[r2SCAN+rVV10] RbPdPuS3 [P21/m]: magnitude of the spin contribution to the palladium magnetic moment in the presence of SOC = 0.12 Bohr magnetons, magnitude of the spin contribution to the plutonium magnetic moment in the presence of SOC = 3.97 Bohr magnetons, net spin magnetisation including spin-orbit coupling = 3.85 μB per formula unit
[r2SCAN meta-GGA] Ta2FeRh [P4/mmm]: magnitude of the spin contribution to the iron magnetic moment in the presence of SOC = 1.84 Bohr magnetons, magnitude of the spin contribution to the rhodium magnetic moment in the presence of SOC = 0.19 Bohr magnetons, net spin magnetisation including spin-orbit coupling = 0.32 μB per formula unit
[r2SCAN+rVV10] monoclinic TiNb2Te6 [C2/m]: magnitude of the spin contribution to the niobium magnetic moment in the presence of SOC = 0.48 Bohr magnetons, net spin magnetisation including spin-orbit coupling = 1.37 μB per formula unit
[r2SCAN+U] cubic CaCu3Cr2Sb2O12 [Pn-3]: magnitude of the spin contribution to the copper magnetic moment in the presence of SOC = 0.65 Bohr magnetons, magnitude of the spin contribution to the chromium magnetic moment in the presence of SOC = 2.40 Bohr magnetons, net spin magnetisation including spin-orbit coupling = 3.00 μB per formula unit
[r2SCAN meta-GGA] CrNb2Te4 [C2/m]: magnitude of the spin contribution to the chromium magnetic moment in the presence of SOC = 3.52 Bohr magnetons
[r2SCAN+U] triclinic V3W(PO4)6 [P1]: magnitude of the spin contribution to the vanadium magnetic moment in the presence of SOC = 0.81 Bohr magnetons, net spin magnetisation including spin-orbit coupling = 3.00 μB per formula unit
[r2SCAN meta-GGA] Eu6OsO12 [R-3]: magnitude of the spin contribution to the europium magnetic moment in the presence of SOC = 5.93 Bohr magnetons, magnitude of the spin contribution to the osmium magnetic moment in the presence of SOC = 0.87 Bohr magnetons, net spin magnetisation including spin-orbit coupling = 37.75 μB per formula unit
[r2SCAN+U] Li4FeSbO6 [C2]: magnitude of the spin contribution to the iron magnetic moment in the presence of SOC = 4.00 Bohr magnetons